Calculated properties

compound; symmetry; system; method; remark; result
La7Ge3; P63mc, no. 186; -; DFT (r2SCAN); -; "largest magnetic moment from the spin density integrated over an atomic sphere 0.30 μ_B; mean spin splitting ⟨ΔE_s⟩ of the filled bands (topmost 1 eV) 0.011 eV; mean spin splitting ⟨ΔE_s⟩ of the empty bands (lowest 1 eV) 0.011 eV; largest transport spin polarization 0.0 %; energy of the lowest competing magnetic order relative to the lowest altermagnetic order 47 meV per magnetic atom"
KNaCrO4; P3m1, no. 156; -; DFT (r2SCAN); -; "electron effective mass m_n* (density of states) 18 m_e; effective density of states at the conduction band edge at 300 K 1.9e+21 per cm³; energy separation between the two lowest conduction bands 0.00 eV; effective mass (holes) 5.6 m_e; hole DOS effective mass 11 m_e; effective DOS N_v (T = 300 K) 9.5e+20 per cm³"
ScMgCu; P-62m; -; DFT (r2SCAN); -; "daylight transmittance of a 10 nm film 34 %; bandwidth of hyperbolic dispersion 0.00 eV; mean imaginary part of the interband dielectric function from 800 to 2500 nm 35"
AcFePdH6; P-6m2; -; DFT (r2SCAN); -; ΔE_f -0.33 eV/atom
Al2TiBr8; Pnnm, no. 58; temperature: 300 K; r2SCAN+U+rVV10; -; "median speed of the phonons responsible for heat conduction along the hardest heat-flow direction 0.85 km s⁻¹; median relaxation time τ of the heat carriers in the most thermally resistive direction 7.4 ps"
tetragonal Nb3Si2 (111)/tetragonal NiF2 (100) contact; -; -; r2SCAN+rVV10 with HSE06 band edges; this method failed a lab check: a barrier's change between two metals on one substrate; "Schottky barrier height for electrons 2.21 eV; Schottky barrier height for holes 3.78 eV"
melilite-type Eu2Be2SiO7; -; -; hybrid DFT (HSE06); -; calculated minimum direct band gap 3.39 eV
RbInGe2Br8; P-1; -; r2SCAN+rVV10; -; "layer thickness between outermost atomic planes 5.88 Å; stacking period per layer in the parent crystal 6.69 Å; minimum interatomic separation between neighbouring layers 3.46 Å"
Sc3HfAs4; Cmmm, no. 65; -; DFT (r2SCAN); -; "second-order elastic constant C11 187 GPa; second-order elastic constant C12 36.1 GPa; second-order elastic constant C13 80.1 GPa; second-order elastic constant C22 236 GPa; second-order elastic constant C23 35.5 GPa; second-order elastic constant C33 189 GPa"
K2SnI2Br2; C2/m, no. 12; -; hybrid DFT (HSE06); -; "calculated minimum direct band gap 2.94 eV; bandgap calculated with spin–orbit coupling (SOC) 2.68 eV; calculated minimum direct band gap with spin-orbit coupling 2.82 eV"
hexagonal NbAu2 (10-10) grown on tetragonal MnPd (101); -; -; r2SCAN+rVV10; -; "work of separation 3.55 J m-2; shortest distance across the interface 2.61 Å; ΔΦ (NbAu2 relative to MnPd) 0.539 eV"
YNi7O12; Im-3, no. 204; -; r2SCAN+U; -; "real permittivity ε′ at 633 nm 1.2; ε″(633 nm) 6.1"
tetragonal YSi2 (103) grown on hexagonal MoTe2 (0001); -; -; r2SCAN+rVV10; this method failed a lab check: work of separation; work of separation 0.40 J m-2
GdCu2Si2; I4/mmm, no. 139; -; DFT (r2SCAN); -; mean imaginary part of the interband dielectric function from 800 to 2500 nm 20
Mg2La3Sn; Cmmm; +1.2% uniaxial strain along [010]; DFT (r2SCAN); -; "density of states within about 0.2 eV of the Fermi energy 0.909 states/eV per atom; E_strained − E_unstrained 0.502 meV per atom; longitudinal stress in uniaxial tension (+) or compression (−) 0.437 GPa"
non-crystalline GaO (atomic ratio Ga:O = 40:60); -; gallium-site tungsten (W_Ga); hybrid DFT (HSE06); "this method failed its lab check; a learned potential made the glass; often metastable"; "SD of the (+1/0) level above E_V over sites 0.31 eV; SD of the (0/-1) level above E_V over sites 0.24 eV; SD of the (+2/0) level above E_V over sites 0.20 eV"